Simulation summary

- TiWSe2Te2 (P-6m2): PBE+D3(BJ) unit cell volume 134.3 Å³, number of atoms in the cell 6
- Ga2In4AsP2Sb3 (P1): PBEsol unit-cell volume 337.3 Å³, number of atoms in the cell 12
- Heusler GaMnRu2 (Fm-3m): vdW-DF-cx volume of the unit cell 208.2 Å³, number of formula units Z 4
- Ga2ZnIr2RuGe2 (Pnn2): r²SCAN unit cell volume 478.1 Å³, number of atoms in the cell 32